[DFT-r2SCAN] YTaCo4B4 (P4/mmm): elastic constant (C11) = 405 GPa, elastic constant (C12) = 133 GPa, elastic constant (C13) = 119 GPa, elastic constant (C33) = 295 GPa, elastic constant (C44) = 156 GPa, elastic constant (C66) = 197 GPa
[r²SCAN+rVV10] C₂₈H₂₈CuN₂O₈ (P1̄, #2): elastic constant (C45) = -1.5 GPa, elastic constant (C46) = -0.5 GPa, elastic constant (C56) = 1.9 GPa
[DFT-r2SCAN] Ca3GaN (Pm-3m): elastic constant (C11) = 103 GPa, elastic constant (C12) = 30.6 GPa, elastic constant (C44) = 43.4 GPa
[r²SCAN+rVV10] ZnWO₄ (C2/c, #15): elastic constant (C11) = 281 GPa, elastic constant (C12) = 34.4 GPa, elastic constant (C13) = 103 GPa, elastic constant (C22) = 44.2 GPa, elastic constant (C23) = 28.7 GPa, elastic constant (C33) = 179 GPa